{"compound": "Na₂Se₄SiZn", "space_group": "#82", "method": "r2SCAN+rVV10", "volume of the unit cell (Z = 2) [Å³]": 399.7}
{"compound": "GeO₆Se₂", "space_group": "#14", "method": "DFT-r2SCAN", "volume of the unit cell (Z = 2) [Å³]": 254.8}
{"compound": "Fe6Ge2C", "space_group": "P4/mmm", "method": "DFT-r2SCAN", "volume of the unit cell [Å³]": 105.0, "number of formula units Z": 1, "volume per atom [Å³]": 11.67}
{"compound": "K2BaO2", "space_group": "Cc", "method": "DFT-HSE06", "volume of the unit cell [Å³]": 453.2, "number of formula units Z": 4, "volume per atom [Å³]": 22.66}
{"compound": "Na₂SeO₄ (disodium selenate)", "space_group": "#70", "method": "MACE-MPA-0+D3(BJ) (machine-learned potential)", "volume of the unit cell (Z = 8) [Å³]": 786.3}
{"compound": "AlAs₂GaIn₂P₂", "space_group": "#8", "method": "SOGGA11", "volume of the unit cell (16 atoms) [Å³]": 389.9, "volume per atom [Å³]": 24.37}
{"compound": "S₄TaY", "space_group": "#10", "method": "r2SCAN+D3(BJ)", "volume of the unit cell [Å³]": 137.6, "number of formula units Z": 1, "volume per atom [Å³]": 22.93}
{"compound": "Ca₂GaInSe₅", "space_group": "#36", "method": "r2SCAN+rVV10", "volume of the unit cell (36 atoms) [Å³]": 877.0}
{"compound": "Al₂CaSe₄", "space_group": "#121", "method": "PET-OMAD-S (machine-learned potential)", "volume of the unit cell [Å³]": 391.1, "number of formula units Z": 2}
{"compound": "GeH₃In₃Sn₂Sr₃", "space_group": "#146", "method": "PET-OMAD-S+D3(BJ) (machine-learned potential)", "volume of the unit cell (hexagonal axes, 36 atoms) [Å³]": 778.7, "volume per atom [Å³]": 21.63}
{"compound": "hexagonal WSi2", "space_group": "P6222", "method": "PET-OMAD-S (machine-learned potential)", "volume of the unit cell (Z = 3) [Å³]": 119.9}
{"compound": "ordered GaAs₀.₅P₀.₅", "space_group": "#65", "method": "GFN1-xTB (tight binding)", "volume of the unit cell [Å³]": 390.4, "number of atoms in the cell": 16}
{"compound": "CaMg₅Se₆", "space_group": "#12", "method": "DFT-HSE06", "volume of the unit cell (Z = 2) [Å³]": 511.1}
{"compound": "Cs₂F₆RbY", "space_group": "#225", "method": "DFT (LDA)", "volume of the unit cell [Å³]": 827.8, "number of formula units Z": 4}
{"compound": "CoPt₂Sn", "space_group": "#123", "method": "DFT (LDA)", "remark": "not the ground state", "volume of the unit cell (4 atoms) [Å³]": 58.52}
{"compound": "B₆Nb₃Ni₂₀", "space_group": "#225", "method": "DFT-PBE", "volume of the unit cell [Å³]": 1187, "number of atoms in the cell": 116}
{"compound": "ILa₃O₈", "space_group": "#166", "method": "DFT-PBE", "volume of the unit cell (hexagonal axes, Z = 3) [Å³]": 551.9, "volume per atom [Å³]": 15.33}
{"compound": "CGaTi₂", "space_group": "#166", "method": "DFT-HSE06", "volume of the unit cell (hexagonal axes, Z = 3) [Å³]": 161.9}
{"compound": "AlC₆Ta₈Ti", "space_group": "#187", "method": "MACE-MPA-0 (machine-learned potential)", "volume of the unit cell (16 atoms) [Å³]": 205.7, "volume per atom [Å³]": 12.86}
{"compound": "AlN₄Sc₃", "space_group": "#139", "method": "DFT-PBEsol", "volume of the unit cell [Å³]": 168.6, "number of formula units Z": 2}
{"compound": "As₅B₆N", "space_group": "#25", "method": "PET-OMat-S (machine-learned potential)", "volume of the unit cell [Å³]": 150.5, "number of formula units Z": 1}
{"compound": "ordered Ta₀.₅Nb₀.₅Al₃", "space_group": "#12", "method": "DFT-PBEsol", "volume of the unit cell (16 atoms) [Å³]": 250.0}
{"compound": "CuF₆MgNa₂", "space_group": "#14", "method": "r2SCAN+U", "volume of the unit cell (Z = 2) [Å³]": 225.8, "volume per atom [Å³]": 11.29}
{"compound": "C14H13O5P", "space_group": "P-1", "method": "r2SCAN+rVV10", "volume of the unit cell [Å³]": 629.0, "number of formula units Z": 2}